Simulation summary

Q: What does DFT-r2SCAN give for Mg6PtAl2 in P-62m, #189?
A: The net magnetic moment is 0.00 μB/formula unit.

Q: What does DFT-r2SCAN give for WSeS in P-6m2, #187?
A: The net magnetic moment is 0.00 μB/formula unit.

Task: estimate the DFT-r2SCAN result for CrNiC in Pnma, #62.
Answer: net magnetic moment 0.00 μB/formula unit

Q: What does BLYP give for Co2Pt2PdNi in P4mm, #99 (remark: another spin order may be lower)?
A: The net magnetic moment is 5.44 μB/formula unit.

Q: What does DFT-PBEsol give for Co3Zn in P-6m2, #187 (remark: another spin order may be lower)?
A: The net magnetic moment is 4.18 μB/formula unit.

Task: estimate the DFT-r2SCAN result for ThPS in P4/nmm, #129.
Answer: net magnetic moment 0.00 μB/formula unit

Task: estimate the DFT-r2SCAN result for La2HgS4 in C2/m, #12.
Answer: net magnetic moment 0.00 μB/formula unit

Task: estimate the DFT-r2SCAN result for Co3Ni2Pt in P-1, #2.
Answer: net magnetic moment 7.51 μB/formula unit

Task: estimate the DFT-PBEsol result for Ti2NbCo6Ga3 in Immm, #71 (remark: another spin order may be lower).
Answer: net magnetic moment 3.98 μB/formula unit

Q: What does r2SCAN+rVV10 give for delafossite AgCoO2 in R-3m, #166?
A: The net magnetic moment is 0.00 μB/formula unit.

Task: estimate the DFT-r2SCAN result for NaTl2ScBr6 in Fm-3m, #225.
Answer: net magnetic moment 0.00 μB/formula unit

Q: What does DFT-PBE give for Sr2MnRePb4 in I-4m2, #119 (remark: another spin order may be lower)?
A: The net magnetic moment is 3.63 μB/formula unit.

Task: estimate the DFT-PBE result for Pd7Se2 in P2_1/c, #14.
Answer: net magnetic moment 0.00 μB/formula unit

Task: estimate the r2SCAN+rVV10 result for Cs2NiBr6 in Fm-3m, #225.
Answer: net magnetic moment 0.00 μB/formula unit

Q: What does HSE06+D3 give for Mg2In2SeS4 in P-3m1, #164?
A: The net magnetic moment is 0.00 μB/formula unit.

Q: What does DFT-r2SCAN give for MnAg3 in P4/nmm?
A: The net magnetic moment is 0.00 μB/formula unit.

Q: What does r2SCAN+rVV10 give for CuGe2O5 in Pmma, #51?
A: The net magnetic moment is 0.00 μB/formula unit.

Q: What does r2SCAN+rVV10 give for In2Ta2NbS6 in R32, #155?
A: The net magnetic moment is 0.00 μB/formula unit.

Task: estimate the r2SCAN+rVV10 result for BaSn3S4 in Pm, #6.
Answer: net magnetic moment 0.00 μB/formula unit

Q: What does DFT (LDA) give for CoNiAgIr in Pmm2 (remark: another spin order may be lower)?
A: The net magnetic moment is 2.52 μB/formula unit.

Task: estimate the r2SCAN+U result for SrFe3(PO4)3 in Imma, #74.
Answer: net magnetic moment 0.00 μB/formula unit

Q: What does r2SCAN+U give for Na2FeInO4 in P2/m, #10?
A: The net magnetic moment is 0.00 μB/formula unit.

Q: What does DFT-PBEsol give for CaCdCo5Zn5 in P3m1, #156 (remark: another spin order may be lower)?
A: The net magnetic moment is 6.24 μB/formula unit.

Q: What does DFT-r2SCAN give for LiCoO2 in C2/m, #12?
A: The net magnetic moment is 0.00 μB/formula unit.

Task: estimate the r2SCAN+rVV10 result for TiV2Co6Sn3 in Immm, #71 (remark: another spin order may be lower).
Answer: net magnetic moment 8.00 μB/formula unit

Q: What does DFT (LDA) give for FeAl in Pm-3m, #221 (remark: other calculations of this phase find no net moment)?
A: The net magnetic moment is 0.70 μB/formula unit.

Task: estimate the HSEsol result for BaMg8Cd23Se32 in P-42m, #111.
Answer: net magnetic moment 0.00 μB/formula unit

Task: estimate the DFT-r2SCAN result for La3YO6 in P-3m1, #164.
Answer: net magnetic moment 0.00 μB/formula unit

Task: estimate the DFT-PBEsol result for BaSr2Ru3O9 in Cmmm (remark: another spin order may be lower).
Answer: net magnetic moment 4.75 μB/formula unit

Q: What does r2SCAN+rVV10 give for Li2ReBr5Cl in P1 (remark: not the ground state)?
A: The net magnetic moment is 3.00 μB/formula unit.

Q: What does HISS give for USiS in P4/nmm, #129 (remark: other calculations of this phase find no net moment)?
A: The net magnetic moment is 1.99 μB/formula unit.

Q: What does DFT-PBE give for Ni9Tl5B4 in P6/mmm?
A: The net magnetic moment is 0.00 μB/formula unit.